Computed values

We ran r2SCAN on monoclinic Ce₃NCl₃ (space group P2₁/m) and found that its E_hull is 65 meV/atom, its cohesive energy E_c is 5.01 eV per atom, its total DOS at the Fermi energy is 0.38 per eV per atom, its unenhanced Sommerfeld coefficient γ is 6.23 mJ/(mol K²) and its D_calc is 5.30 g/cc. When hexagonal FeAl₂Si (space group P6₃/mmc) is calculated with PBEsol+DMFT, the Sommerfeld parameter γ is 3.696 mJ/(mol K²). When tetragonal Hf₂MoCo₆Al₃ (space group P4/mmm) is calculated with PBEsol+DMFT, the Sommerfeld parameter γ is 50.10 mJ/(mol K²). We ran r²SCAN+rVV10 on Ag2HgSnTe2S2 (space group C2) and found that its isochoric heat capacity C_V at T = 50 K is 97.6 J/(mol K), its isochoric heat capacity C_V at T = 100 K is 147.2 J/(mol K), its isochoric heat capacity C_V at T = 200 K is 181.6 J/(mol K), its isochoric heat capacity C_V at T = 298 K is 190.4 J/(mol K), its isochoric heat capacity C_V at T = 600 K is 197.6 J/(mol K) and its isochoric heat capacity C_V at T = 1000 K is 198.4 J/(mol K).